Computed values

We ran r2SCAN+rVV10 on Zn₂NI in Pnma and found that its conventional cell volume (16 atoms) is 312.0 Å³.
We ran PBEsol on BiTiSr₂S₆ in R-3 and found that its conventional cell volume (hexagonal axes, 30 atoms) is 715.5 Å³.
We ran r²SCAN on FeLaO₃ in Imma and found that its conventional cell volume (20 atoms) is 241.8 Å³.
We ran optB88-vdW on W₂Nb₃Ta₃ in Pmmm and found that its conventional cell volume is 140.4 Å³, its number of formula units Z is 1 and its volume per atom is 17.55 Å³.
When ZnMgO₂ in R3m is calculated with PET-MAD-S 1.6 (machine-learned potential), the conventional cell volume (hexagonal axes) is 141.7 Å³, the number of formula units Z is 3 and the volume per atom is 11.81 Å³.
When MnBiNaF₆ in P-31c is calculated with r2SCAN+U, the conventional cell volume is 266.8 Å³ and the number of atoms in the cell is 18.
When Ta₂ZrC₂ in Immm is calculated with PBEsol, the conventional cell volume is 136.8 Å³, the number of formula units Z is 2 and the volume per atom is 13.68 Å³.
When C₇H₃F₂As in P2₁/m is calculated with r2SCAN+D3(BJ), the conventional cell volume is 345.7 Å³ and the number of formula units Z is 2.
We ran SOGGA on AuPtZr₄ in P4/mmm and found that its conventional cell volume (6 atoms) is 118.9 Å³.
When La12Mo11O36 in P-1 is calculated with r2SCAN+U, the conventional cell volume is 803.6 Å³ and the number of formula units Z is 1.
When ScHfN₂ in P4/mmm is calculated with LDA, the conventional cell volume is 43.78 Å³, the number of atoms in the cell is 4 and the volume per atom is 10.94 Å³.
We ran PBEsol on MgTa2Ni9 in P-3m1 and found that its conventional cell volume is 141.1 Å³, its number of atoms in the cell is 12 and its volume per atom is 11.76 Å³.
When BaCdS2 in Pnma is calculated with r2SCAN+rVV10, the conventional cell volume is 421.0 Å³ and the number of formula units Z is 4.
We ran HSE06 on AlTi₂C MAX phase and found that its conventional cell volume is 109.5 Å³ and its number of atoms in the cell is 8.
We ran HSE06+D3 on SnGeTe₂ in R3m and found that its conventional cell volume (hexagonal axes) is 351.2 Å³, its number of formula units Z is 3 and its volume per atom is 29.27 Å³.
We ran PET-OMat-S (machine-learned potential) on InAl₅As₆ in P-31m and found that its conventional cell volume is 235.7 Å³ and its number of atoms in the cell is 12.
We ran PBEsol on rock-salt NaCl in Fm-3m and found that its conventional cell volume (Z = 4) is 175.8 Å³.
We ran r²SCAN on MgNi5Sn in P4/mmm and found that its conventional cell volume is 93.12 Å³ and its number of atoms in the cell is 7.
We ran PBE on Ga₂CaAs₂ in R-3m and found that its conventional cell volume (hexagonal axes, Z = 3) is 356.0 Å³.
We ran SevenNet-l3i5 (machine-learned potential) on ZnAgKS₂ in P2/c and found that its conventional cell volume is 253.4 Å³, its number of formula units Z is 2 and its volume per atom is 25.34 Å³.
We ran r2SCAN+rVV10 on TlPb2Cl2F5 in R3m and found that its conventional cell volume (hexagonal axes, 30 atoms) is 527.4 Å³ and its volume per atom is 17.58 Å³.
When KHTe in P1 is calculated with HSE06, the conventional cell volume is 179.0 Å³ and the number of atoms in the cell is 6.
We ran GFN1-xTB (tight binding) on ordered Ge₀.₇₅Sn₀.₂₅ in P2₁/m and found that its conventional cell volume is 208.4 Å³ and its number of atoms in the cell is 8.
We ran PET-OMat-S (machine-learned potential) on InAlS3 in R3c and found that its conventional cell volume (hexagonal axes) is 597.7 Å³ and its number of atoms in the cell is 30.